Simulation summary

non-crystalline HfBaTiOx (Hf:Ba:Ti = 51:28:21) by r²SCAN+rVV10 (remark: a learned potential made the glass) → vibrational entropy at 300 K 2.73 k_B per atom, zero-point energy 63.3 meV/atom
non-crystalline TaTiZrHfOx (Ta:Ti:Zr:Hf = 42:27:21:10) by r²SCAN+rVV10 (remark: a learned potential made the glass) → vibrational entropy at 300 K 2.30 k_B per atom, zero-point energy 71.9 meV/atom
non-crystalline Hf-La-Y-O-N (cation ratio Hf:La:Y = 70:23:7, N/(N+O) = 0.43) by r²SCAN+rVV10 (remark: a learned potential made the glass) → vibrational entropy at 300 K 2.72 k_B per atom, zero-point energy 62.4 meV/atom
a-Fe–Co–Si–B (62 at.% Fe, 12 at.% Co, 10 at.% Si and 16 at.% B) by DFT (r2SCAN) (remark: a learned potential made the glass) → vibrational entropy at 300 K 2.98 k_B per atom, zero-point energy 49.2 meV/atom
a-Co–Fe–B (70 at.% Co, 12 at.% Fe and 18 at.% B) by DFT (r2SCAN) (remark: a learned potential made the glass) → vibrational entropy at 300 K 3.12 k_B per atom, zero-point energy 46.7 meV/atom
amorphous P13S63Se24 by r²SCAN+rVV10 (remark: a learned potential made the glass) → vibrational entropy at 300 K 4.08 k_B per atom, zero-point energy 41.8 meV/atom
non-crystalline TiZnNbOx (Ti:Zn:Nb = 47:34:19) by r²SCAN+rVV10 (remark: a learned potential made the glass) → vibrational entropy at 300 K 2.32 k_B per atom, zero-point energy 69.7 meV/atom
non-crystalline SnZnWGaOx (Sn:Zn:W:Ga = 51:22:20:7) by r²SCAN+rVV10 (remark: a learned potential made the glass) → vibrational entropy at 300 K 2.48 k_B per atom, zero-point energy 69.2 meV/atom
non-crystalline In–Se–S (8 at.% In, 61 at.% Se and 31 at.% S) by r²SCAN+rVV10 (remark: a learned potential made the glass) → vibrational entropy at 300 K 4.92 k_B per atom, zero-point energy 29.4 meV/atom
a-Fe–Hf–Si (67 at.% Fe, 13 at.% Hf and 20 at.% Si) by DFT (r2SCAN) (remark: a learned potential made the glass) → vibrational entropy at 300 K 3.50 k_B per atom, zero-point energy 39.3 meV/atom
amorphous B70Na30 oxide by r²SCAN+rVV10 (remark: a learned potential made the glass) → vibrational entropy at 300 K 1.82 k_B per atom, zero-point energy 114 meV/atom
a-Co–Ta–B (64 at.% Co, 10 at.% Ta and 26 at.% B) by DFT (r2SCAN) (remark: a learned potential made the glass) → vibrational entropy at 300 K 2.93 k_B per atom, zero-point energy 52.6 meV/atom